Nb2Ni3Al (R-3m) by DFT-r2SCAN => volume of the conventional unit cell (hexagonal axes) 240.5 Å³, number of atoms in the cell 18
dhcp La (P63/mmc) by vdW-DF2 => unit cell volume 163.4 Å³, number of atoms in the cell 4
Au6Bi5 (Cmmm) by DFT-r2SCAN => unit cell volume (22 atoms) 530.9 Å³, volume per atom 24.13 Å³
MgCdSe2 (P4/mmm) by rSCAN => conventional cell volume 87.67 Å³, number of formula units Z 1
(PH3S)(PH3Se) (P1) by r²SCAN+D4 => volume of the unit cell (Z = 1) 153.3 Å³, volume per atom 15.33 Å³
Ti2Ga3B (Imm2) by r²SCAN+D3(BJ) => unit cell volume 166.1 Å³, number of atoms in the cell 12
HfZn2 (P-3m1) by DFT-r2SCAN => volume of the conventional unit cell (Z = 2) 98.33 Å³
MgLa2Zn3Al4 (P-4m2) by DFT-HSE06 => cell volume V 210.3 Å³, number of formula units Z 1
Mg3Zn3Ga2 (Cmcm) by DFT-PBEsol => conventional cell volume 571.1 Å³, number of formula units Z 4, volume per atom 17.85 Å³
PbCdSn2Br8 (P2/m) by r²SCAN+rVV10 => unit cell volume 400.0 Å³, number of atoms in the cell 12
ordered Hf0.25Zr0.75Pd3 (P4/mmm) by DFT-r2SCAN => unit cell volume (16 atoms) 254.9 Å³
FeNi9 (P-6m2) by DFT-PBE => cell volume V 109.7 Å³, number of formula units Z 1
KCaBN2 (I-4m2) by DFT-HSE06 => cell volume V (Z = 2) 207.4 Å³
InGa5B2Sb8 (R3m) by DFT-PBEsol => unit cell volume (hexagonal axes) 1273 Å³, number of formula units Z 3
NaSnS2 (P4/mmm) by DFT-PBEsol => cell volume V (4 atoms) 82.49 Å³
HfPdSb (P-62m) by rMS-RPBEl => unit cell volume (Z = 3) 173.5 Å³
Cs4F3Br (Pmmm) by DFT (LDA) => unit cell volume 235.2 Å³, number of formula units Z 1, volume per atom 29.40 Å³
LiF2 (P-1) by DFT-PBEsol => unit cell volume (Z = 2) 66.78 Å³
SrRuNiO6 (P312) by DFT-PBEsol => unit-cell volume (Z = 1) 115.1 Å³
SrYCuTe3 (Cmcm) by DFT-HSE06 => unit cell volume (24 atoms) 718.8 Å³
Rb2GeS3 (C2/m) by r²SCAN+rVV10 => unit cell volume (24 atoms) 719.0 Å³
CdTe (Pbca) by Stillinger-Weber (force field) => unit-cell volume 590.5 Å³, number of atoms in the cell 16, volume per atom 36.91 Å³
Mn4Ni8Ga3Ge (R-3m) by DFT-r2SCAN => volume of the conventional unit cell (hexagonal axes) 576.5 Å³, number of atoms in the cell 48
Ti2RuNi2Si5 (P4/mmm) by DFT-PBEsol => unit cell volume (Z = 1) 126.1 Å³
Hf2Ti2N4SO (Amm2) by DFT-r2SCAN => cell volume 338.7 Å³, number of atoms in the cell 20
Ce3Ga (Pm-3m) by DFT-r2SCAN => unit cell volume 103.8 Å³, number of formula units Z 1
CeCoSi2 (Cmcm) by PET-OMat-S (machine-learned potential) => unit-cell volume (Z = 4) 268.9 Å³
ReCl3 (R-3m) by r²SCAN+D4 => volume of the unit cell (hexagonal axes) 1877 Å³, number of formula units Z 18
NaZnAsO4 (P6_3) by HSE06+D3 => unit cell volume (42 atoms) 569.5 Å³
Ni3N (P6_322) by DFT-r2SCAN => unit-cell volume 76.80 Å³, number of atoms in the cell 8, volume per atom 9.600 Å³
zinc-blende GaSb (F-43m) by PBEsol, at 300 K with vibrations, on the crystal relaxed again in that => unit-cell volume (Z = 4) 229.8 Å³
RbKBa2Sb2 (P-6m2) by DFT-PBEsol => unit cell volume 456.1 Å³, number of formula units Z 2